[r2SCAN meta-GGA] Co3Ca2Ge4Si in Ibam: average volume per atom = 16.0 Å³ per atom